rev-vdW-DF2 predicts that rhombohedral AlSiTe (space group R-3m, #166) has a volume of 27.2 Å³ per atom. optPBE-vdW gives monoclinic TiMnSe4 (space group C2/m, #12) a volume of 22.4 Å³ per atom. HSE06 on a learned potential's paths gives Al vacancy migration in orthorhombic ordered In0.5Al0.5N (space group Pna2_1, #33) (ion charge: 3, path: the easiest) a migration barrier of 3.24 eV. r²SCAN+rVV10 gives trigonal CdIBr (space group P3m1, #156) an energy above hull of 16 meV/atom, a cohesive energy of 2.28 eV/atom, a density of 5.47 g/cm³ and a formation energy with spin-orbit coupling of -0.854 eV/atom. r2SCAN gives AlTaO4 (space group Pbcn) (face: (0 1 0)) a surface energy of the lowest termination of (010) of 1.40 J/m². r²SCAN+rVV10 gives amorphous In76Sn17Hf7 oxide (remark: a learned potential made the glass) a harmonic heat capacity (100 K) of 0.159 J/(g K), a harmonic heat capacity (150 K) of 0.230 J/(g K), a harmonic heat capacity (200 K) of 0.284 J/(g K), a harmonic heat capacity (250 K) of 0.324 J/(g K), a harmonic heat capacity (300 K) of 0.352 J/(g K) and a harmonic heat capacity (400 K) of 0.387 J/(g K). r2SCAN predicts that the (10-14) surface of rhombohedral NdPaC2 (space group R-3m, #166) has a work function of 2.86 eV. r²SCAN+rVV10 gives monoclinic Fe2HfSe4 (space group P2/m, #10) a net magnetic moment of 0.00 μB per atom.